DFT results

Q: What does HSE06+SOC give for holes in PtGeSeS2 (C2/m)?
A: The thermopower at room temperature for a doping level of 1e+18 cm⁻³ is 477 μV K⁻¹, the thermopower at room temperature for a doping level of 1e+19 cm⁻³ is 282 μV K⁻¹, the thermopower at room temperature for a doping level of 1e+20 cm⁻³ is 110 μV K⁻¹ and the thermopower at room temperature for a doping level of 1e+21 cm⁻³ is 25 μV K⁻¹.

Q: What does r²SCAN+SOC give for hole transport in triclinic ruthenium tetraphosphide (remark: The undoped crystal's own electrons and holes change the coefficient by 10 μV/K or more up to 10¹⁸ per cm³ at 900 K, and the second set's often at heavier doping and lower temperature too. Those values hang on the gap, and on giving electrons and holes the same relaxation time. r2SCAN usually makes a gap too narrow. HSE06 gives these bands a gap of 1.92 eV)?
A: The thermopower at room temperature for a doping level of 1e+18 cm⁻³ is 600 μV K⁻¹, the thermopower at room temperature for a doping level of 1e+19 cm⁻³ is 403 μV K⁻¹, the thermopower at room temperature for a doping level of 1e+20 cm⁻³ is 220 μV K⁻¹ and the thermopower at room temperature for a doping level of 1e+21 cm⁻³ is 74 μV K⁻¹.

Task: estimate the HSE06+SOC result for hole transport in AuCoSe2 (R-3m).
Answer: thermopower at room temperature for a doping level of 1e+18 cm⁻³ 369 μV K⁻¹, thermopower at room temperature for a doping level of 1e+19 cm⁻³ 183 μV K⁻¹ and thermopower at room temperature for a doping level of 1e+20 cm⁻³ 58 μV K⁻¹

Q: What does r²SCAN+SOC give for electrons in the conduction band of β-tridymite silicon(IV) oxide?
A: The thermopower at room temperature for a doping level of 1e+18 cm⁻³ is -431 μV K⁻¹, the thermopower at room temperature for a doping level of 1e+19 cm⁻³ is -239 μV K⁻¹ and the thermopower at room temperature for a doping level of 1e+20 cm⁻³ is -84 μV K⁻¹.

Q: What does HSE06+SOC give for electrons in the conduction band of As2P (C2/m)?
A: The thermopower at room temperature for a doping level of 1e+18 cm⁻³ is -453 μV K⁻¹, the thermopower at room temperature for a doping level of 1e+19 cm⁻³ is -275 μV K⁻¹, the thermopower at room temperature for a doping level of 1e+20 cm⁻³ is -133 μV K⁻¹ and the thermopower at room temperature for a doping level of 1e+21 cm⁻³ is -39 μV K⁻¹.

Task: estimate the r²SCAN+SOC result for hole transport in SnTiGeO6 (P-31c).
Answer: thermopower at room temperature for a doping level of 1e+18 cm⁻³ 697 μV K⁻¹, thermopower at room temperature for a doping level of 1e+19 cm⁻³ 499 μV K⁻¹, thermopower at room temperature for a doping level of 1e+20 cm⁻³ 301 μV K⁻¹ and thermopower at room temperature for a doping level of 1e+21 cm⁻³ 121 μV K⁻¹

Task: estimate the HSE06+SOC result for holes in Sr3(BO3)2 (R-3c).
Answer: thermopower at room temperature for a doping level of 1e+18 cm⁻³ 706 μV K⁻¹, thermopower at room temperature for a doping level of 1e+19 cm⁻³ 508 μV K⁻¹, thermopower at room temperature for a doping level of 1e+20 cm⁻³ 312 μV K⁻¹ and thermopower at room temperature for a doping level of 1e+21 cm⁻³ 130 μV K⁻¹

Task: estimate the HSE06+SOC result for electrons in the conduction band of barium tetragermanate-type BaSi4O9 (P321).
Answer: thermopower at room temperature for a doping level of 1e+18 cm⁻³ -439 μV K⁻¹, thermopower at room temperature for a doping level of 1e+19 cm⁻³ -246 μV K⁻¹, thermopower at room temperature for a doping level of 1e+20 cm⁻³ -91 μV K⁻¹ and thermopower at room temperature for a doping level of 1e+21 cm⁻³ -35 μV K⁻¹

Q: What does HSE06+SOC give for electrons in the conduction band of BiSr3As (Pmmn)?
A: The thermopower at room temperature for a doping level of 1e+18 cm⁻³ is -303 μV K⁻¹, the thermopower at room temperature for a doping level of 1e+19 cm⁻³ is -172 μV K⁻¹, the thermopower at room temperature for a doping level of 1e+20 cm⁻³ is -87 μV K⁻¹ and the thermopower at room temperature for a doping level of 1e+21 cm⁻³ is -61 μV K⁻¹.

Task: estimate the HSE06+SOC result for electrons in the conduction band of Bi2SrO4 (C2/m).
Answer: thermopower at room temperature for a doping level of 1e+18 cm⁻³ -527 μV K⁻¹, thermopower at room temperature for a doping level of 1e+19 cm⁻³ -331 μV K⁻¹, thermopower at room temperature for a doping level of 1e+20 cm⁻³ -147 μV K⁻¹ and thermopower at room temperature for a doping level of 1e+21 cm⁻³ -22 μV K⁻¹

Task: estimate the HSE06+SOC result for electrons in the conduction band of BeAg2SiTe4 (I-4).
Answer: thermopower at room temperature for a doping level of 1e+18 cm⁻³ -423 μV K⁻¹, thermopower at room temperature for a doping level of 1e+19 cm⁻³ -231 μV K⁻¹, thermopower at room temperature for a doping level of 1e+20 cm⁻³ -83 μV K⁻¹ and thermopower at room temperature for a doping level of 1e+21 cm⁻³ -37 μV K⁻¹

Task: estimate the r²SCAN+SOC result for holes in GaVO4 (I-4) (remark: The holes are so heavy that they may hop rather than move in bands, which the calculation assumes).
Answer: thermopower at room temperature for a doping level of 1e+18 cm⁻³ 850 μV K⁻¹, thermopower at room temperature for a doping level of 1e+19 cm⁻³ 652 μV K⁻¹, thermopower at room temperature for a doping level of 1e+20 cm⁻³ 453 μV K⁻¹ and thermopower at room temperature for a doping level of 1e+21 cm⁻³ 256 μV K⁻¹

Task: estimate the HSE06+SOC result for hole transport in silver aluminium diselenide (P-4m2).
Answer: thermopower at room temperature for a doping level of 1e+18 cm⁻³ 517 μV K⁻¹, thermopower at room temperature for a doping level of 1e+19 cm⁻³ 333 μV K⁻¹, thermopower at room temperature for a doping level of 1e+20 cm⁻³ 196 μV K⁻¹ and thermopower at room temperature for a doping level of 1e+21 cm⁻³ 103 μV K⁻¹

Task: estimate the r²SCAN+SOC result for electrons in the conduction band of Zn2Na2O3 (P2_1/c).
Answer: thermopower at room temperature for a doping level of 1e+18 cm⁻³ -330 μV K⁻¹, thermopower at room temperature for a doping level of 1e+19 cm⁻³ -150 μV K⁻¹ and thermopower at room temperature for a doping level of 1e+20 cm⁻³ -42 μV K⁻¹

Q: What does HSE06+SOC give for electrons in the conduction band of ScGeSe3 (Cmc2_1)?
A: The thermopower at room temperature for a doping level of 1e+18 cm⁻³ is 3 μV K⁻¹, the thermopower at room temperature for a doping level of 1e+19 cm⁻³ is 3 μV K⁻¹, the thermopower at room temperature for a doping level of 1e+20 cm⁻³ is 3 μV K⁻¹ and the thermopower at room temperature for a doping level of 1e+21 cm⁻³ is 0 μV K⁻¹.

Task: estimate the HSE06+SOC result for holes in fergusonite YNbO4 (C2/c).
Answer: thermopower at room temperature for a doping level of 1e+18 cm⁻³ 610 μV K⁻¹, thermopower at room temperature for a doping level of 1e+19 cm⁻³ 412 μV K⁻¹, thermopower at room temperature for a doping level of 1e+20 cm⁻³ 224 μV K⁻¹ and thermopower at room temperature for a doping level of 1e+21 cm⁻³ 96 μV K⁻¹

Q: What does r²SCAN+SOC give for hole transport in Hf4Ca4O11 (Pm) (remark: The undoped crystal's own electrons and holes change the coefficient by 10 μV/K or more up to 10¹⁸ per cm³ at 900 K, and the second set's often at heavier doping and lower temperature too. Those values hang on the gap, and on giving electrons and holes the same relaxation time. r2SCAN usually makes a gap too narrow. HSE06 gives these bands a gap of 1.52 eV)?
A: The thermopower at room temperature for a doping level of 1e+18 cm⁻³ is 443 μV K⁻¹, the thermopower at room temperature for a doping level of 1e+19 cm⁻³ is 250 μV K⁻¹, the thermopower at room temperature for a doping level of 1e+20 cm⁻³ is 95 μV K⁻¹ and the thermopower at room temperature for a doping level of 1e+21 cm⁻³ is 37 μV K⁻¹.

Q: What does r²SCAN+SOC give for electrons in the conduction band of scandium carbodiimide (C2/m)?
A: The thermopower at room temperature for a doping level of 1e+18 cm⁻³ is -604 μV K⁻¹, the thermopower at room temperature for a doping level of 1e+19 cm⁻³ is -406 μV K⁻¹, the thermopower at room temperature for a doping level of 1e+20 cm⁻³ is -208 μV K⁻¹ and the thermopower at room temperature for a doping level of 1e+21 cm⁻³ is -42 μV K⁻¹.

Task: estimate the HSE06+SOC result for hole transport in BaAsS2 (P2_1/c).
Answer: thermopower at room temperature for a doping level of 1e+18 cm⁻³ 649 μV K⁻¹, thermopower at room temperature for a doping level of 1e+19 cm⁻³ 451 μV K⁻¹, thermopower at room temperature for a doping level of 1e+20 cm⁻³ 253 μV K⁻¹ and thermopower at room temperature for a doping level of 1e+21 cm⁻³ 67 μV K⁻¹

Task: estimate the HSE06 result for holes in Ba2HoNbO6 (Fm-3m).
Answer: thermopower at room temperature for a doping level of 1e+18 cm⁻³ 744 μV K⁻¹, thermopower at room temperature for a doping level of 1e+19 cm⁻³ 546 μV K⁻¹, thermopower at room temperature for a doping level of 1e+20 cm⁻³ 349 μV K⁻¹ and thermopower at room temperature for a doping level of 1e+21 cm⁻³ 162 μV K⁻¹

Q: What does r²SCAN+SOC give for hole transport in CaSb2O4 (C2/m)?
A: The thermopower at room temperature for a doping level of 1e+18 cm⁻³ is 575 μV K⁻¹, the thermopower at room temperature for a doping level of 1e+19 cm⁻³ is 377 μV K⁻¹, the thermopower at room temperature for a doping level of 1e+20 cm⁻³ is 186 μV K⁻¹ and the thermopower at room temperature for a doping level of 1e+21 cm⁻³ is 57 μV K⁻¹.

Q: What does r²SCAN+SOC give for holes in NdRuAsO (P4/nmm) (remark: The undoped crystal's own electrons and holes change the coefficient by 10 μV/K or more up to 10²¹ per cm³ at 300 K, up to 10²¹ at 600 K and up to 10²¹ at 900 K, and the second set's often at heavier doping and lower temperature too. Those values hang on the overlap, and on giving electrons and holes the same relaxation time. r2SCAN can close a real gap. In the DFT code and without spin-orbit coupling, HSE06 gives these bands no gap)?
A: The thermopower at room temperature for a doping level of 1e+18 cm⁻³ is 3 μV K⁻¹, the thermopower at room temperature for a doping level of 1e+19 cm⁻³ is 3 μV K⁻¹, the thermopower at room temperature for a doping level of 1e+20 cm⁻³ is 3 μV K⁻¹ and the thermopower at room temperature for a doping level of 1e+21 cm⁻³ is 1 μV K⁻¹.

Task: estimate the HSE06+SOC result for electrons in the conduction band of Zn2GeSiN4 (P2_1).
Answer: thermopower at room temperature for a doping level of 1e+18 cm⁻³ -332 μV K⁻¹, thermopower at room temperature for a doping level of 1e+19 cm⁻³ -151 μV K⁻¹ and thermopower at room temperature for a doping level of 1e+20 cm⁻³ -41 μV K⁻¹

Task: estimate the r²SCAN+SOC result for hole transport in Ge3TeSe2 (P3m1) (remark: The undoped crystal's own electrons and holes change the coefficient by 10 μV/K or more up to 10¹⁸ per cm³ at 600 K and up to 10¹⁹ at 900 K, and the second set's often at heavier doping and lower temperature too. Those values, of which some even have their sign reversed, hang on the gap, and on giving electrons and holes the same relaxation time. r2SCAN usually makes a gap too narrow. HSE06 gives these bands a gap of 0.55 eV).
Answer: thermopower at room temperature for a doping level of 1e+18 cm⁻³ 469 μV K⁻¹, thermopower at room temperature for a doping level of 1e+19 cm⁻³ 274 μV K⁻¹, thermopower at room temperature for a doping level of 1e+20 cm⁻³ 102 μV K⁻¹ and thermopower at room temperature for a doping level of 1e+21 cm⁻³ 44 μV K⁻¹

Q: What does HSE06+SOC give for hole transport in PtLi2H2 (Immm)?
A: The thermopower at room temperature for a doping level of 1e+18 cm⁻³ is 5 μV K⁻¹, the thermopower at room temperature for a doping level of 1e+19 cm⁻³ is 5 μV K⁻¹, the thermopower at room temperature for a doping level of 1e+20 cm⁻³ is 5 μV K⁻¹ and the thermopower at room temperature for a doping level of 1e+21 cm⁻³ is 2 μV K⁻¹.

Task: estimate the HSE06+SOC result for electrons in the conduction band of Bi3AsS6 (P2_1/m).
Answer: thermopower at room temperature for a doping level of 1e+18 cm⁻³ -438 μV K⁻¹, thermopower at room temperature for a doping level of 1e+19 cm⁻³ -245 μV K⁻¹ and thermopower at room temperature for a doping level of 1e+20 cm⁻³ -89 μV K⁻¹

Task: estimate the r²SCAN+SOC result for electrons in the conduction band of caesium hydroxide (Pnma).
Answer: thermopower at room temperature for a doping level of 1e+18 cm⁻³ -498 μV K⁻¹, thermopower at room temperature for a doping level of 1e+19 cm⁻³ -304 μV K⁻¹, thermopower at room temperature for a doping level of 1e+20 cm⁻³ -143 μV K⁻¹ and thermopower at room temperature for a doping level of 1e+21 cm⁻³ -36 μV K⁻¹

Task: estimate the HSE06+SOC result for electrons in the conduction band of Pt2La2O7 (Fd-3m).
Answer: thermopower at room temperature for a doping level of 1e+18 cm⁻³ -540 μV K⁻¹, thermopower at room temperature for a doping level of 1e+19 cm⁻³ -343 μV K⁻¹, thermopower at room temperature for a doping level of 1e+20 cm⁻³ -160 μV K⁻¹ and thermopower at room temperature for a doping level of 1e+21 cm⁻³ -45 μV K⁻¹

Q: What does HSE06+SOC give for electrons in the conduction band of SrSiP2 (I-42d)?
A: The thermopower at room temperature for a doping level of 1e+18 cm⁻³ is -544 μV K⁻¹, the thermopower at room temperature for a doping level of 1e+19 cm⁻³ is -358 μV K⁻¹, the thermopower at room temperature for a doping level of 1e+20 cm⁻³ is -210 μV K⁻¹ and the thermopower at room temperature for a doping level of 1e+21 cm⁻³ is -82 μV K⁻¹.

Q: What does r²SCAN+SOC give for electrons in La2Si2O7 (C2/m)?
A: The thermopower at room temperature for a doping level of 1e+18 cm⁻³ is -449 μV K⁻¹, the thermopower at room temperature for a doping level of 1e+19 cm⁻³ is -255 μV K⁻¹, the thermopower at room temperature for a doping level of 1e+20 cm⁻³ is -95 μV K⁻¹ and the thermopower at room temperature for a doping level of 1e+21 cm⁻³ is -33 μV K⁻¹.

Q: What does r²SCAN+SOC give for hole transport in SrAs2O6 (P6_3/mcm) (remark: The holes are so heavy that they may hop rather than move in bands, which the calculation assumes)?
A: The thermopower at room temperature for a doping level of 1e+18 cm⁻³ is 807 μV K⁻¹, the thermopower at room temperature for a doping level of 1e+19 cm⁻³ is 609 μV K⁻¹, the thermopower at room temperature for a doping level of 1e+20 cm⁻³ is 411 μV K⁻¹ and the thermopower at room temperature for a doping level of 1e+21 cm⁻³ is 218 μV K⁻¹.

Task: estimate the HSE06+SOC result for electrons in Bi2MgTe4 (R-3m).
Answer: thermopower at room temperature for a doping level of 1e+18 cm⁻³ -230 μV K⁻¹, thermopower at room temperature for a doping level of 1e+19 cm⁻³ -96 μV K⁻¹ and thermopower at room temperature for a doping level of 1e+20 cm⁻³ -35 μV K⁻¹